First-principles data

Pd15Th4Tl (space group No. 123) was studied in DFT-r2SCAN, where its cell volume V equals 361.4 Å³, its number of atoms in the cell equals 20 and its volume per atom equals 18.07 Å³. Zn3GeO4 (space group R3m) was studied in rVV10, where its cell volume V (hexagonal axes, 24 atoms) equals 309.5 Å³ and its volume per atom equals 12.90 Å³. Within HSE12, Al2C2Ti3V (space group No. 156) is found to have a cell volume V of 104.1 Å³, a number of formula units Z of 1 and a volume per atom of 13.01 Å³. Within DFT-r2SCAN, InS3Sb (space group No. 161) is found to have a cell volume V (hexagonal axes) of 763.6 Å³ and a number of formula units Z of 6. Within DFT-PBE, GeSi2Sn (space group No. 156) is found to have a cell volume V of 99.44 Å³, a number of formula units Z of 1 and a volume per atom of 24.86 Å³. NiRuSi2 (space group No. 99) was studied in optB88-vdW, where its cell volume V equals 50.78 Å³, its number of atoms in the cell equals 4 and its volume per atom equals 12.70 Å³. Within PET-OMat-S (machine-learned potential), GeHfCSn (space group R3m) is found to have a cell volume V (hexagonal axes, Z = 3) of 253.6 Å³. Within DFT-PBEsol, CuPdV2 (space group No. 123) is found to have a cell volume V of 51.72 Å³ and a number of formula units Z of 1. Within optPBE-vdW, AGSe (space group No. 115) is found to have a cell volume V of 104.4 Å³, a number of formula units Z of 1 and a volume per atom of 26.09 Å³. Within HISS, Ga3PtSc2 (space group No. 156) is found to have a cell volume V (Z = 1) of 107.3 Å³. Within HSE06+D3, Xe (space group P63/mmc) is found to have a cell volume V of 144.0 Å³ and a number of atoms in the cell of 2. Within r2SCAN+SOC, Au4Cu (space group No. 139) is found to have a cell volume V (10 atoms) of 161.9 Å³. Within PET-MAD-S 1.6 (machine-learned potential), In3S4 (space group No. 227) is found to have a cell volume V (56 atoms) of 1350 Å³. AgCl4CsRb (space group No. 63) was studied in r2SCAN+rVV10, where its cell volume V equals 847.0 Å³, its number of formula units Z equals 4 and its volume per atom equals 30.25 Å³. Within SevenNet-l3i5 (machine-learned potential), hexagonal lithium phosphide (space group No. 194) is found to have a cell volume V (Z = 2) of 117.8 Å³. Within DFT-r2SCAN, HfO8Ti3 (space group No. 65) is found to have a cell volume V of 262.4 Å³, a number of formula units Z of 2 and a volume per atom of 10.93 Å³. Ba2Mg3Si4 (space group C2/m) was studied in DFT-r2SCAN, where its cell volume V equals 871.9 Å³ and its number of formula units Z equals 4. Sn5C3Si2 (space group Imm2) was studied in PET-MAD-S 1.6 (machine-learned potential), where its cell volume V (Z = 2) equals 410.8 Å³. Zn4Te3O (space group P-43m) was studied in PBE+D4, where its cell volume V (Z = 1) equals 188.9 Å³. Within SevenNet-l3i5 (machine-learned potential), Zr4B2SbS (space group P-6m2) is found to have a cell volume V (8 atoms) of 142.6 Å³. Within GFN1-xTB (tight binding), titanium(III) oxide (space group No. 166) (remark: doubtful: it relaxed to a cell whose proportions differ from the given one's by over 8%) is found to have a cell volume V (hexagonal axes) of 311.9 Å³ and a number of formula units Z of 3. Co2Ge2La (space group No. 139) was studied in DFT-PBEsol, where its cell volume V equals 165.4 Å³, its number of atoms in the cell equals 10 and its volume per atom equals 16.54 Å³. Within DFT-r2SCAN, C4NbTi3 (space group No. 221) is found to have a cell volume V (8 atoms) of 83.52 Å³ and a volume per atom of 10.44 Å³. Within SCAN+rVV10, ReS2Se2Sn (space group No. 187) is found to have a cell volume V of 129.4 Å³ and a number of atoms in the cell of 6.